Formula & Symmetry & System & Functional & Remark & Result \\
\hline
TiRbBr₃ & P6₃/mmc & - & r2SCAN meta-GGA & doubtful: it relaxed to a cell whose proportions differ from the given one's by over 8% & net spin moment 0.40 μB/atom \\
BABF & P6₃/m & p-type carriers & HSE06 + spin-orbit coupling & The holes are so heavy that they may hop rather than move in bands, which the calculation assumes & Seebeck coefficient S at T = 300 K and doping concentration 1e+18 cm⁻³ 809 μV K⁻¹; Seebeck coefficient S at T = 300 K and doping concentration 1e+19 cm⁻³ 611 μV K⁻¹; Seebeck coefficient S at T = 300 K and doping concentration 1e+20 cm⁻³ 412 μV K⁻¹; Seebeck coefficient S at T = 300 K and doping concentration 1e+21 cm⁻³ 212 μV K⁻¹ \\
ZrCdSi₂O₇ & C2 & [100] axis strained by -4.5%, remaining dimensions unchanged & DFT-LDA & - & electron effective mass m* 0.57 m_e \\
Zn₂Mg₂S₃Te & P3m1 & - & r2SCAN meta-GGA & - & mass density 3.577 g/cc; average distance from each atom to its closest neighbor 2.433 Å; lattice parameter a 4.027 Å; lattice parameter c 13.32 Å; mean distance d_avg of the 4 nearest atoms from the Mg site 2.531 Å \\
V₂Ta₄Sr₅Ba₂O₂₁ & R32 & - & r2SCAN meta-GGA & the magnetic order is undecided & maximum magnetic moment on an individual atom 0.83 μB; volume magnetization μ0M 0.05 T; absolute spin polarisation at the Fermi level 100 %; E(lowest non-FM order) − E(FM) 0.0 meV per magnetic atom \\
Mg2Al2Se5 & P-3m1 & Li on Mg's site, in the growth that favours it most & r2SCAN+rVV10 with HSE06 band edges & further charges may be stable & charge-state +1 formation energy (EF at the VB maximum) 1.29 eV; charge-state 0 formation energy (EF at the VB maximum) 0.92 eV; charge-state -1 formation energy (EF at the VB maximum) 1.49 eV \\
As₀.₃₁Sb₀.₂₆S₀.₂₅Se₀.₁₈ glass & - & - & r2SCAN+rVV10 & a learned potential made the glass & ρ 4.589 g/cc; Young's modulus 22.380 GPa; mean coordination number (MCN) 2.623; mean bond length ⟨d⟩ 2.520 Å; formation energy per atom (E_form) -0.071 eV per atom \\
Ga₃Pd₄Y₂Ge & P4̄m2 & - & r2SCAN meta-GGA & - & Y 4d orbital occupancy per atom 1.9; occupied Y 4d band center relative to the Fermi level -2.49 eV; Pd 4d orbital occupancy per atom 9.2; occupied Pd 4d band center relative to the Fermi level -3.70 eV; Ga 4s orbital occupancy per atom 1.2; occupied Ga 4s band center relative to the Fermi level -6.86 eV \\
magnesium tantalate & P321 & temperature: 300 K & r2SCAN meta-GGA & - & wavenumber below which vibrational modes carry 50% of the heat current 55 cm-1; wavenumber below which vibrational modes carry 90% of the heat current 145 cm-1 \\
NaMn(SCN)₃·3H₂O & P3̄ & - & r2SCAN+rVV10 & - & sodium phonon band centre 191 cm-1; manganese phonon band centre 158 cm-1; carbon phonon band centre 750 cm-1; oxygen phonon band centre 353 cm-1; nitrogen phonon band centre 545 cm-1; hydrogen phonon band centre 1633 cm-1 \\
SnTiHfS₆ & Cm & freestanding sheet, layer count 3 & r2SCAN+D3(BJ) & - & cleaving energy 0.38 J/m² \\
Ga₃InN₄ & Cm & substitutional vanadium impurity at the Ga site, Wyckoff position 2a (0.5, 0, 0.5) & r2SCAN with HSE06 band edges & - & ε(+2/+1) − Ev 1.25 eV; Ec − ε(+2/+1) 0.93 eV; ε(+1/0) − Ev 1.95 eV; Ec − ε(+1/0) 0.23 eV \\